r²SCAN with the gap of HSE06, with independent particles gives Cu₂BeSiTe₄ (space group I4̄2m) a largest principal refractive index at 1310 nm of 3.31.